Computed values

CsGaCl$_{4}$ (Pnma)
functional: r²SCAN+rVV10
unit cell volume (Z = 4): 752.6 Å³

SiP2O7 (Pa-3)
functional: RPBE
unit cell volume: 473.6 Å³
number of atoms in the cell: 40

NiCr$_{2}$Te$_{4}$ (Fd-3m)
functional: r2SCAN
unit cell volume (56 atoms): 1363 Å³
volume per atom: 24.34 Å³

MoIr3 (Pm-3m)
functional: r2SCAN
unit cell volume (Z = 1): 57.66 Å³

Hf$_{2}$CdN (Cmcm)
functional: r2SCAN
unit cell volume: 262.0 Å³
number of atoms in the cell: 16
volume per atom: 16.37 Å³

hexagonal FeGe (P6/mmm)
functional: PBE
unit cell volume (6 atoms): 86.21 Å³

CaFeAs2O7 (P21/c)
functional: r²SCAN+U
unit cell volume: 594.4 Å³
number of formula units Z: 4
volume per atom: 13.51 Å³

La$_{2}$GaSbTe$_{6}$ (Cm)
functional: LDA
remark: doubtful: this method may have relaxed the cell to another structure than the given one
unit cell volume: 685.8 Å³
number of atoms in the cell: 20

HfZrGa$_{2}$ (C2)
functional: SevenNet-0 (machine-learned potential)
unit cell volume: 614.0 Å³
number of formula units Z: 8
volume per atom: 19.19 Å³

Ni
functional: PBEsol, at 300 K with vibrations, on the crystal relaxed again in that
unit cell volume (4 atoms): 42.00 Å³

Hf$_{4}$Nb$_{2}$N$_{5}$ (R-3m)
functional: r2SCAN
unit cell volume (hexagonal axes): 402.6 Å³
number of atoms in the cell: 33

Tl2PdCl4 (P4/mmm)
functional: r²SCAN+rVV10
unit cell volume (7 atoms): 207.3 Å³
volume per atom: 29.62 Å³

La$_{5}$Au (P4/mmm)
functional: r2SCAN
unit cell volume: 207.7 Å³
number of formula units Z: 1
volume per atom: 34.61 Å³

ZrMoSi (Pnma)
functional: r2SCAN
unit cell volume (Z = 4): 202.3 Å³

LaRuIrBe2 (I4mm)
functional: r2SCAN
unit cell volume (10 atoms): 159.9 Å³

ZrPdIn$_{2}$ (Cmcm)
functional: r2SCAN
unit cell volume (16 atoms): 324.8 Å³